Simulation summary

r2SCAN+rVV10 run on body-centered cubic K(111)/t-ZrO2(101) (remark: this method failed a lab check: work of separation) finished: work of separation = 0.39 J/m²
HISS+SOC run on CdGa2Te2Se2 (C2) finished: calculated band gap = 2.07 eV
r2SCAN+rVV10 run on CoFeSe4 (P2/m) finished: nearest neighbours (Co–Se) = 2.37 Å, nearest neighbours (Fe–Se) = 2.42 Å
r2SCAN+U run on MnCr2MoO8 (Cmmm) finished: electrons per atom (filled shells, O 2p) = 4.9, band centre from the Fermi level (filled shells, O 2p) = -3.89 eV